Calculated properties

When Cu3POSe3 in Cm is calculated with r²SCAN, the hole mass (along b) is 0.40 m_e, the hole mass (at 20° from the normal to the bc plane) is 0.70 m_e and the hole mass (at 20° from c) is 1.6 m_e.
When monoclinic AgF7Hg3 in C2/m is calculated with r²SCAN, the hole mass (at 7° from a) is 12 m_e and the hole mass (along b) is 24 m_e.
When CuC12N4H8Br2 in P-1 is calculated with r²SCAN+rVV10, the hole mass (at 3° from a) is 8.2 m_e and the hole mass (at 8° from the normal to the ac plane) is 24 m_e.
We ran r²SCAN+rVV10 on rhombohedral ordered TlI0.5Cl0.5 in R3m and found that its hole mass (in the ab plane) is 0.47 m_e and its hole mass (along c) is 0.35 m_e.
We ran r²SCAN+rVV10 on monoclinic Cs6H5I in C2/m and found that its hole mass (along [101]) is 1.6 m_e, its hole mass (along [10−1]) is 3.0 m_e and its hole mass (along b) is 4.0 m_e.
When monoclinic Cl6CrNaSc in C2/c is calculated with r²SCAN+U+rVV10, the hole mass (at 14° from a) is 49 m_e.
We ran r²SCAN on Na5CuO2S in P4/mmm and found that its hole mass (in the ab plane) is 11 m_e and its hole mass (along c) is 4.6 m_e.